Calculated properties

DFT-r2SCAN run on ScOsH5 (scandium osmium hydride) in Cmcm, No. 63 finished: energy above hull = 0.0 meV/atom, cohesive energy = 3.78 eV/atom, density = 7.39 g/cm³, formation energy with spin-orbit coupling = -0.365 eV/atom
r2SCAN+rVV10 run on RbLiUSe3 (rubidium lithium uranium selenide) in Cmcm, No. 63 finished: energy above hull = 0.0 meV/atom, cohesive energy = 4.33 eV/atom, density = 5.56 g/cm³, formation energy with spin-orbit coupling = -1.572 eV/atom
r2SCAN+rVV10 run on C16H20S2Si2 in P21/c, No. 14 finished: energy above hull = 228 meV/atom, cohesive energy = 4.65 eV/atom, density = 1.31 g/cm³
r2SCAN+rVV10 run on At1 Ba1 H1 O1 in Pnma, No. 62 finished: energy above hull = 0.0 meV/atom, density = 5.84 g/cm³, formation energy with spin-orbit coupling = -1.939 eV/atom
DFT-r2SCAN run on Ge1 Li4 O6 Ru1 in C2, No. 5 finished: energy above hull = 12 meV/atom, cohesive energy = 4.71 eV/atom, density = 4.67 g/cm³
DFT-r2SCAN run on Ag1 O6 Sc1 Se2 in Pnma, No. 62 finished: energy above hull = 0.0 meV/atom, cohesive energy = 4.43 eV/atom, density = 4.71 g/cm³
r2SCAN+rVV10 run on Rb3Cr2NpSe6 (rubidium chromium neptunium selenide) in C2/m, No. 12 finished: energy above hull = 44 meV/atom, cohesive energy = 3.88 eV/atom, density = 5.54 g/cm³, formation energy with spin-orbit coupling = -1.277 eV/atom
DFT-r2SCAN run on KLiTlF5 (potassium lithium thallium fluoride) in C2/c, No. 15 finished: energy above hull = 37 meV/atom, cohesive energy = 3.68 eV/atom, density = 4.37 g/cm³, formation energy with spin-orbit coupling = -2.552 eV/atom
r2SCAN+rVV10 run on TlAsH2Cl8 in P-1 finished: energy above hull = 77 meV/atom, cohesive energy = 2.46 eV/atom, density = 3.31 g/cm³, formation energy with spin-orbit coupling = -0.741 eV/atom
r2SCAN+rVV10 run on cubic vacancy-ordered double perovskite rubidium hexaiodotellurate finished: energy above hull = 11 meV/atom, cohesive energy = 2.31 eV/atom, density = 4.54 g/cm³, formation energy with spin-orbit coupling = -0.863 eV/atom
r2SCAN+rVV10 run on Al2 H4 O9 Si2 in P1, No. 1 finished: energy above hull = 10 meV/atom, cohesive energy = 5.53 eV/atom, density = 2.65 g/cm³ [measured: density 2.6 g/cm³ (kaolinite)]
r2SCAN+rVV10 run on Cl1 Cu1 Ga1 I3 in P1, No. 1 finished: energy above hull = 14 meV/atom, cohesive energy = 2.75 eV/atom, density = 4.60 g/cm³, formation energy with spin-orbit coupling = -0.603 eV/atom
r2SCAN+rVV10 run on Cs2SrCdSb2 in Pmc21 finished: energy above hull = 1 meV/atom, cohesive energy = 2.50 eV/atom, density = 5.30 g/cm³, formation energy with spin-orbit coupling = -0.769 eV/atom
DFT-r2SCAN run on MgReF6 (magnesium rhenium fluoride) in R-3, No. 148 finished: energy above hull = 0.0 meV/atom, cohesive energy = 4.72 eV/atom, density = 5.13 g/cm³, formation energy with spin-orbit coupling = -2.898 eV/atom
r2SCAN+U run on Li2MnCl4 (lithium manganese chloride) in Imma, No. 74 finished: energy above hull = 0.0 meV/atom, density = 2.43 g/cm³
r2SCAN+rVV10 run on C4H3NO4S4 in P21/c, No. 14 finished: energy above hull = 290 meV/atom, cohesive energy = 4.51 eV/atom, density = 2.13 g/cm³
r2SCAN+U run on MgZn2V3O8 (magnesium zinc vanadium oxide) in C2/m, No. 12 finished: energy above hull = 0.0 meV/atom, density = 4.93 g/cm³
DFT-r2SCAN run on Na4Au2SbP in Amm2 finished: energy above hull = 10 meV/atom, cohesive energy = 2.69 eV/atom, density = 5.62 g/cm³, formation energy with spin-orbit coupling = -0.551 eV/atom
r2SCAN+U run on Li2CaNpCl8 (lithium calcium neptunium chloride) in P-1, No. 2 finished: energy above hull = 24 meV/atom, density = 2.88 g/cm³
r2SCAN+U+rVV10 run on HfTiCl6 in P-31c finished: energy above hull = 0.0 meV/atom, density = 3.64 g/cm³, formation energy with spin-orbit coupling = -2.020 eV/atom
r2SCAN+U+rVV10 run on Cs3MnCl6 (cesium manganese chloride) in I4/mmm, No. 139 finished: energy above hull = 77 meV/atom, density = 3.18 g/cm³
DFT-r2SCAN run on Cu1 Dy2 Rb1 S3 Se1 in Cmcm, No. 63 (remark: 4f levels left out) finished: energy above hull = 7 meV/atom, density = 5.61 g/cm³
DFT-r2SCAN run on NaPdSnO4 (sodium palladium tin oxide) in Imma, No. 74 finished: energy above hull = 83 meV/atom, cohesive energy = 4.18 eV/atom, density = 5.63 g/cm³, formation energy with spin-orbit coupling = -1.349 eV/atom
r2SCAN+rVV10 run on Rb2AmBr6 (rubidium americium bromide) in C2/m, No. 12 finished: energy above hull = 49 meV/atom, cohesive energy = 3.18 eV/atom, density = 4.79 g/cm³, formation energy with spin-orbit coupling = -1.745 eV/atom
r2SCAN+U+rVV10 run on Cs2SrMnCl6 (cesium strontium manganese chloride) in Fm-3m, No. 225 finished: energy above hull = 13 meV/atom, density = 3.39 g/cm³
DFT-r2SCAN run on AcCuMgSe3 (actinium copper magnesium selenide) in P21/m, No. 11 finished: energy above hull = 16 meV/atom, cohesive energy = 4.30 eV/atom, density = 6.32 g/cm³, formation energy with spin-orbit coupling = -1.507 eV/atom
r2SCAN+rVV10 run on RbAgBaBr4 (rubidium silver barium bromide) in P21/m, No. 11 finished: energy above hull = 47 meV/atom, cohesive energy = 3.48 eV/atom, density = 4.51 g/cm³
r2SCAN+U run on K2PuNb3O12 (potassium plutonium niobium oxide) in R-3m, No. 166 finished: energy above hull = 110 meV/atom, density = 4.50 g/cm³
r2SCAN+rVV10 run on KPb2YBr8 (potassium lead yttrium bromide) in P2/m, No. 10 finished: energy above hull = 54 meV/atom, cohesive energy = 3.48 eV/atom, density = 4.57 g/cm³, formation energy with spin-orbit coupling = -1.483 eV/atom
DFT-r2SCAN run on CsLaCdO3 (cesium lanthanum cadmium oxide) in P21/m, No. 11 finished: energy above hull = 76 meV/atom, cohesive energy = 4.58 eV/atom, density = 5.44 g/cm³
r2SCAN+rVV10 run on RaPbSe2 in Pmm2 finished: energy above hull = 51 meV/atom, cohesive energy = 3.95 eV/atom, density = 6.97 g/cm³, formation energy with spin-orbit coupling = -1.364 eV/atom
DFT-r2SCAN run on Sr2GaVO6 (strontium gallium vanadium oxide) in Fm-3m, No. 225 finished: energy above hull = 94 meV/atom, cohesive energy = 5.61 eV/atom, density = 5.72 g/cm³